{"compound": "Sr₂InNbO₆", "space_group": "P2₁/c", "method": "DFT (r2SCAN)", "square root of the per-axis mean-square displacement (MSD) of Sr at 0 K [Å]": 0.042, "square root of the per-axis mean-square displacement (MSD) of In at 0 K [Å]": 0.031, "square root of the per-axis mean-square displacement (MSD) of Nb at 0 K [Å]": 0.031, "square root of the per-axis mean-square displacement (MSD) of O at 0 K [Å]": 0.060}